Within r2SCAN, Sc3Ti13C8 (R-3m) is found to have a unit cell volume (hexagonal axes, 144 atoms) of 2023 Å³ and a volume per atom of 14.05 Å³.

Within PBE, tetragonal CoFeLi2P2 (No. 115) is found to have a cell volume (Z = 1) of 78.70 Å³ and a volume per atom of 13.12 Å³.